DFT results

Zr7Ta8MoC16 (space group P-1) by r²SCAN -> magnetic moment 0.00 μB per formula unit
antiperovskite SnCa3O (space group Pm-3m, no. 221) by HSE -> magnetic moment 0.00 μB per formula unit
CuLaAs (space group P63/mmc, no. 194) by GGA-PBE -> magnetic moment 0.00 μB per formula unit
Sc2MnCo5B2 (space group P4/mbm) by r²SCAN (remark: the magnetic order is undecided) -> magnetic moment 0.00 μB per formula unit
Pd2CaGe2 (space group I4/mmm, no. 139) by r²SCAN -> magnetic moment 0.00 μB per formula unit
FeLaO4 (space group I41/amd, no. 141) by r²SCAN+U -> magnetic moment 3.0 μB per formula unit
Ni17Ta4Te4 (space group P4mm, no. 99) by r²SCAN -> magnetic moment 0.00 μB per formula unit
CsAu3S2 (space group P-3m1) by r²SCAN -> magnetic moment 0.00 μB per formula unit
Zn2V3N (space group P4132, no. 213) by r²SCAN -> magnetic moment 0.00 μB per formula unit
TaBiBa2O6 (space group C2/m, no. 12) by r²SCAN -> magnetic moment 0.00 μB per formula unit
MnNb2Ta (space group P4/mmm, no. 123) by r²SCAN -> magnetic moment 0.00 μB per formula unit
SnY2Se5 (space group C2/c, no. 15) by r²SCAN+rVV10 -> magnetic moment 0.00 μB per formula unit
potassium hydrogen sulfate (KHSO4) (space group Pna21, no. 33) by r²SCAN -> magnetic moment 0.00 μB per formula unit
Au2CuAl (space group Fm-3m) by r²SCAN -> magnetic moment 0.00 μB per formula unit
CoSbF6 (space group P3, no. 143) by r²SCAN+U+rVV10 -> magnetic moment 0.00 μB per formula unit
Tl2Fe3Ti (space group P4/mmm, no. 123) by BLYP (remark: doubtful; another spin order may be lower) -> magnetic moment 5.65 μB per formula unit
1T-titanium ditelluride by r²SCAN+rVV10 -> magnetic moment 0.00 μB per formula unit
NiPtCo4Fe4 (space group Amm2, no. 38) by BLYP (remark: another spin order may be lower) -> magnetic moment 17.59 μB per formula unit
lanthanum(III) tungstate (La2W3O12) (space group Ia-3d, no. 230) by r²SCAN0 -> magnetic moment 0.00 μB per formula unit
CsGeSe3 (space group C2/c, no. 15) by r²SCAN+rVV10 -> magnetic moment 0.00 μB per formula unit
Cu3PdSb2 (space group P-4m2, no. 115) by r²SCAN -> magnetic moment 0.00 μB per formula unit
GaCu2AgO4 (space group I-42m, no. 121) by vdW-DF-cx (remark: doubtful: it relaxed to a cell whose proportions differ from the given one's by over 8%) -> magnetic moment 0.00 μB per formula unit
Mn2AsBr (space group R3m, no. 160) by GGA-PBEsol -> magnetic moment 0.00 μB per formula unit
NiCs2P2 (space group Cmcm, no. 63) by GGA-PBE -> magnetic moment 0.00 μB per formula unit